{"compound": "In5N3P2", "space_group": "R-3m, rhombohedral", "method": "optPBE-vdW", "unit-cell volume (hexagonal axes, Z = 3) [Å³]": 493.3, "volume per atom [Å³]": 16.44}
{"compound": "Ga3AlP3As", "space_group": "Pm, monoclinic", "method": "DFT (LDA)", "unit cell volume [Å³]": 164.9, "number of formula units Z": 1}
{"compound": "PdAg2S", "space_group": "Cmcm, orthorhombic", "method": "DFT-r2SCAN", "unit cell volume [Å³]": 277.9, "number of atoms in the cell": 16}
{"compound": "Rb2SeS4", "space_group": "C2", "method": "HSE06+D3", "conventional cell volume [Å³]": 1716, "number of atoms in the cell": 56}
{"compound": "IrAu", "space_group": "Pm-3m", "method": "BLYP", "unit cell volume (2 atoms) [Å³]": 34.62}
{"compound": "cubic perovskite CaSnO3", "space_group": "Pm-3m, cubic", "method": "DFT-PBEsol", "cell volume V (5 atoms) [Å³]": 65.24}
{"compound": "TiNbN2", "space_group": "P4/mmm, tetragonal", "method": "DFT (LDA)", "unit-cell volume (4 atoms) [Å³]": 39.03, "volume per atom [Å³]": 9.759}
{"compound": "HgZn2In4Se9", "space_group": "P3m1, trigonal", "method": "r²SCAN+rVV10", "unit cell volume [Å³]": 418.4, "number of formula units Z": 1}
{"compound": "Cs2RbNbOF5", "space_group": "I4mm, tetragonal", "method": "DFT-r2SCAN", "unit cell volume (20 atoms) [Å³]": 416.8}
{"compound": "Ta3Ru", "space_group": "P4/mmm", "method": "revTPSS", "cell volume (4 atoms) [Å³]": 66.33, "volume per atom [Å³]": 16.58}
{"compound": "SrZrAl8", "space_group": "C2/m, monoclinic", "method": "DFT-PBEsol", "unit cell volume [Å³]": 397.8, "number of formula units Z": 2, "volume per atom [Å³]": 19.89}
{"compound": "PtPd3Ni2Si3", "space_group": "Amm2", "method": "PET-OMAD-S (machine-learned potential)", "unit cell volume [Å³]": 233.6, "number of formula units Z": 2}
{"compound": "NiSc3O6", "space_group": "Pa-3, cubic", "method": "r²SCAN+U", "cell volume V (Z = 8) [Å³]": 909.6, "volume per atom [Å³]": 11.37}
{"compound": "Na2PdH4", "space_group": "I4/mmm", "method": "DFT-r2SCAN", "volume of the conventional unit cell [Å³]": 182.0, "number of formula units Z": 2}
{"compound": "TaMo", "space_group": "Cmmm", "method": "MACE-MPA-0 (machine-learned potential)", "unit cell volume [Å³]": 67.23, "number of atoms in the cell": 4}
{"compound": "Li2BrI", "space_group": "I-42d, tetragonal", "method": "DFT-PBEsol", "unit cell volume [Å³]": 447.0, "number of formula units Z": 4, "volume per atom [Å³]": 27.94}
{"compound": "NaSnF5", "space_group": "C2/c, monoclinic", "method": "DFT-r2SCAN", "unit-cell volume [Å³]": 437.6, "number of atoms in the cell": 28}
{"compound": "VWO2", "space_group": "R-3m, rhombohedral", "method": "AM05", "unit cell volume (hexagonal axes, 12 atoms) [Å³]": 124.9}
{"compound": "BaCo2Sb2", "space_group": "I4/mmm, tetragonal", "method": "PET-OMat-S (machine-learned potential)", "cell volume V [Å³]": 235.2, "number of formula units Z": 2}
{"compound": "HgPt(CN)2", "space_group": "Aem2, orthorhombic", "method": "r²SCAN+rVV10", "unit cell volume (Z = 4) [Å³]": 468.7}
{"compound": "CaBeB2C", "space_group": "Pnma", "method": "DFT-r2SCAN", "cell volume V (20 atoms) [Å³]": 199.8}
{"compound": "HfTi2Ru3", "space_group": "P4/mmm, tetragonal", "method": "OFR2", "cell volume (Z = 1) [Å³]": 90.12}
{"compound": "CsPd2Sn", "space_group": "Pmmn, orthorhombic", "method": "DFT-r2SCAN", "cell volume V [Å³]": 238.6, "number of formula units Z": 2, "volume per atom [Å³]": 29.83}
{"compound": "LiNiH3", "space_group": "Pm-3m, cubic", "method": "DFT-PBEsol", "unit cell volume [Å³]": 33.05, "number of formula units Z": 1}
{"compound": "HfRhPtIn", "space_group": "I-4m2", "method": "DFT (LDA)", "unit cell volume [Å³]": 130.8, "number of formula units Z": 2}
{"compound": "Hf6TiMoC6N2", "space_group": "Imm2", "method": "PET-OMat-S (machine-learned potential)", "unit cell volume (Z = 2) [Å³]": 376.3, "volume per atom [Å³]": 11.76}
{"compound": "B2 IrAl", "method": "DFT-PBE", "cell volume [Å³]": 27.45, "number of atoms in the cell": 2}
{"compound": "FeCl2", "space_group": "Cmc21, orthorhombic", "method": "r²SCAN+U", "cell volume [Å³]": 275.4, "number of atoms in the cell": 12}
{"compound": "Sc4Ru7Ge6", "space_group": "Im-3m, cubic", "method": "DFT-r2SCAN", "unit-cell volume (34 atoms) [Å³]": 533.5}
{"compound": "BaPd5", "space_group": "P6/mmm, hexagonal", "method": "DFT-r2SCAN", "unit cell volume [Å³]": 116.0, "number of atoms in the cell": 6}
{"compound": "cubic antiperovskite Sr3PbO", "method": "CHGNet 0.3.0 (machine-learned potential)", "volume of the unit cell (5 atoms) [Å³]": 142.1, "volume per atom [Å³]": 28.42}
{"compound": "BiSe2", "space_group": "C2/m, monoclinic", "method": "optB86b-vdW", "cell volume V (Z = 8) [Å³]": 662.6}